Within PBE+rVV10L, Re2S3Se [P3m1] is found to have a volume of the unit cell of 109.4 Å³, a number of formula units Z of 1 and a volume per atom of 18.23 Å³.